Compound & Symmetry & Theory & Result \\
\hline
RbNa2PdO2 & Pnnm & r2SCAN & magnetic moment 0.00 μB per atom \\
Al3AuFe2 & P4/mmm & r2SCAN & resistivity times mean free path along worst axis 48.9 ×10⁻¹⁶ Ω m² \\